Crystal & Space group & Method & Volume of the unit cell [Å³] & Number of formula units Z \\
\hline
CsAuPuSe₃ & Cmcm, No. 63 & r2SCAN+rVV10 & 709.0 & 4 \\